First-principles data

* C6H5ClN2 (P-1), at 2 GPa: rVV10 (remark: without LO-TO splitting) highest zone-center phonon frequency 3185 cm⁻¹
* CuGe4 (P3121): DFT (PBEsol) (remark: without LO-TO splitting) highest zone-center phonon frequency 199 cm⁻¹